compound  symmetry  functional  result
AuSb  #63  DFT-PBEsol  lattice constant a 5.208 Å; lattice constant b 7.835 Å; lattice constant c 4.757 Å; density 10.91 g/cm³; mean distance to the nearest neighbour 2.769 Å
Ta2CoAl3  #166  DFT-r2SCAN  lattice constant a 5.064 Å; lattice constant c 11.77 Å; density 9.559 g/cm³; mean distance to the nearest neighbour 2.590 Å; mean distance from Co to its 6 nearest neighbours 2.447 Å